formula; symmetry; theory; remark; magnetization M [μ_B/atom]; lab value
potassium hexafluorotitanate; P3̄m1; r2SCAN+U; -; 0.0; -
francium sodium actinium chloride Fr₂NaAcCl₆; P3̄m1; HSE06; -; 0.0; -
LiMgPtSb; F-43m; r²SCAN; -; 0.0; -
Cs2LiScF6; Fm-3m; r²SCAN; -; 0.0; -
neodymium protactinium oxide NdPaO₄; P4/mmm; r²SCAN; 4f moments left out; 0.0; -
Rb₂MgSiO₄; Cmc2₁; r²SCAN; -; 0.0; -
Rb7NaBaCu; P-3m1; r²SCAN; -; 0.0; -
LaSbOSe₂; P2₁/m; HSE06; -; 0.0; -
K6BaP8O20; P-1; r2SCAN+rVV10; -; 0.0; -
intermetallic TiCrRh₂; Fm3̄m; PBE; -; 1.0; -
stannite Cu₂HgSnS₄; -; r²SCAN; -; 0.0; -
potassium palladium oxide K₂PdO₂; Immm; PBE; -; 0.0; -
intermetallic MnNi₃CuIn; R3m; r²SCAN; -; 0.8; -
calcium lanthanum aluminum silicide Ca₂LaAl₃Si₃; P6̄2m; r²SCAN; -; 0.0; -
Sr₃GeO₅; P4̄3m; HSE06; -; 0.0; -
H3BO3; P6/m; PBE; -; 0.0; -
PuNi3-type ThFe₃; R3̄m; r²SCAN; -; 1.6; saturation moment per atom = 1.03 μB (PuNi3 type, 0 K)
barium copper mercury oxide Ba₄Cu₂Hg₂O₉; Pmmm; r²SCAN; -; 0.0; -
lithium scandium titanium oxide LiScTiO₄; Cm; r2SCANh; -; 0.0; -
thorium tin telluride ThSn₂Te₄; I4̄2d; r2SCAN+rVV10; -; 0.0; -
Hg3Te2Br2; R32; optB86b-vdW; -; 0.0; -
CsCrCl3; I4/mcm; r²SCAN; -; 0.8; -
potassium actinium molybdenum oxide KAcMo₂O₈; I4̄; r²SCAN; -; 0.0; -
lithium mercury chloride Li₂HgCl₄; I4̄2m; PBEsol; -; 0.0; -
Na3Au; P63/mcm; r²SCAN; -; 0.0; -
intermetallic BaCa; Pm3̄m; PBE; -; 0.0; -
potassium strontium beryllium hydride K₂SrBe₂H₈; R3̄m; r2SCAN+rVV10; -; 0.0; -
barium ruthenium hydride BaRu₂H₇; Cmmm; r²SCAN; -; 0.0; -
EuAgP; P63/mmc; r²SCAN; -; 2.3; -
calcium europium gold nitride CaEuAuN; Cmcm; r²SCAN; -; 0.0; -
BaYMn4P4; P4/mmm; r²SCAN; -; 0.0; -
sodium zinc arsenate; P6₃; HSE06+D3; -; 0.0; -